DFT results

r2SCAN meta-GGA gives IrCr3N (Pm-3m) an energy above the convex hull of 94 meV per atom, a cohesive energy of 4.83 eV per atom, a Fermi-level density of states of 0.59 per eV per atom, a bare electronic specific heat coefficient γ of 6.95 mJ/(mol K²), a crystal density of 10.29 g/cc and a heat of formation with spin-orbit effects included of -0.350 eV per atom. PET-MAD, harmonic, at constant volume, on a structure that the potential relaxed and DFT didn't gives Hf3BN5 (Pbam) a lattice specific heat C_v at 298 K (harmonic phonons, ML potential) of 153.9 J/(mol K). r²SCAN+rVV10, harmonic gives potassium zirconate (K2ZrO3) (Cmc2_1) a first phonon band gap edge ratio from r2SCAN (upper/lower, 1 when there is no gap) of 1.02, a r2SCAN-calculated energy of zero-point motion of 51.1 meV per atom and a r²SCAN-calculated S_vib at 298 K of 158.4 J/(mol K). r2SCAN meta-GGA gives Fe2CaSiC (Cmcm) an energy above the convex hull of 140 meV per atom, a cohesive energy of 4.89 eV per atom, a Fermi-level density of states of 0.44 per eV per atom, a bare electronic specific heat coefficient γ of 5.20 mJ/(mol K²) and a crystal density of 4.71 g/cc.